Computed values

Task: estimate the r2SCAN result for tetragonal ZnYSn₂ in I4/mmm.
Answer: cell volume V 185.5 Å³ and number of formula units Z 2

Task: estimate the r2SCAN result for cubic Mg₂RuH₆ in Fm-3m.
Answer: unit cell volume 286.6 Å³, number of atoms in the cell 36 and volume per atom 7.962 Å³

Q: What does vdW-DF-C09 give for WMo2ReS8 in P-6m2?
A: The volume of the conventional unit cell (12 atoms) is 206.8 Å³.

Task: estimate the r2SCAN result for olivine-type Cd₂GeO₄ in Pnma.
Answer: unit cell volume (Z = 4) 385.0 Å³ and volume per atom 13.75 Å³

Q: What does r2SCAN0 give for Zr4Pt4SnGeSi2 in Pm?
A: The unit cell volume (12 atoms) is 233.9 Å³.

Q: What does r2SCAN+SOC give for tetragonal Y₂PdAg in P4/mmm?
A: The cell volume is 90.42 Å³ and the number of atoms in the cell is 4.

Q: What does r2SCAN give for trigonal ScInN₂ in P3m1?
A: The unit cell volume is 60.04 Å³ and the number of atoms in the cell is 4.

Q: What does PBEsol give for monoclinic TaTi₂N₃ in Cm?
A: The unit cell volume is 119.2 Å³, the number of atoms in the cell is 12 and the volume per atom is 9.930 Å³.

Q: What does SevenNet-0 (machine-learned potential) give for NaCl-type HgSe?
A: The unit cell volume is 197.9 Å³ and the number of atoms in the cell is 8.

Q: What does PBEsol give for orthorhombic GeSi₇ in Amm2?
A: The unit cell volume is 327.1 Å³ and the number of formula units Z is 2.

Task: estimate the rSCAN result for trigonal YGa₂N₃ in P-3m1.
Answer: cell volume (6 atoms) 66.51 Å³

Task: estimate the optB88-vdW result for hexagonal NbAu₂ in P6/mmm.
Answer: unit cell volume 52.65 Å³ and number of atoms in the cell 3

Q: What does r2SCAN give for monoclinic RaSi₇N₁₀ in Pc?
A: The unit cell volume (36 atoms) is 429.5 Å³.

Q: What does HSE06+D3(BJ) give for Te2AsPCl2 in Cm?
A: The cell volume is 595.7 Å³, the number of atoms in the cell is 24 and the volume per atom is 24.82 Å³.

Q: What does r2SCAN+rVV10 give for orthorhombic Ba₂CdP₂ in Cmc2₁?
A: The cell volume is 605.0 Å³ and the number of atoms in the cell is 20.

Task: estimate the r2SCAN result for Ti4CoGa5 in P4/mmm.
Answer: cell volume (10 atoms) 147.1 Å³ and volume per atom 14.71 Å³